According to AMSET without the carriers' screening of phonons (r²SCAN's bands fitted to HSE06's, with spin-orbit coupling), Cu2MgSe4Si in No. 31 has a fraction of electron scattering due to polar phonons in the pure crystal at 600 K of 93 %, a ratio of the maximum n-type power factor along the best axis to the worst-axis power factor at the same carrier concentration (AMSET, 600 K) of 1.3, a maximum n-type power factor along the best axis at 600 K (AMSET) of 6.5 μW/(cm K²), an electrical conductivity σ calculated with AMSET for 10¹⁹ cm⁻³ electron doping at 600 K of 176 S/cm and a μ_n from AMSET at 600 K and 10¹⁹ electrons/cm³ of 110 cm² V⁻¹ s⁻¹.

At the AMSET without the carriers' screening of phonons (r²SCAN's bands fitted to HSE06's, with spin-orbit coupling) level, Ba3MgS3Te2 in No. 4 shows a fraction of electron scattering due to polar phonons in the pure crystal at 600 K of 87 %, a ratio of the maximum n-type power factor along the best axis to the worst-axis power factor at the same carrier concentration (AMSET, 600 K) of 1000, a maximum n-type power factor along the best axis at 600 K (AMSET) of 22.6 μW/(cm K²), an electrical conductivity σ calculated with AMSET for 10¹⁹ cm⁻³ electron doping at 600 K of 8 S/cm and a μ_n from AMSET at 600 K and 10¹⁹ electrons/cm³ of 5 cm² V⁻¹ s⁻¹.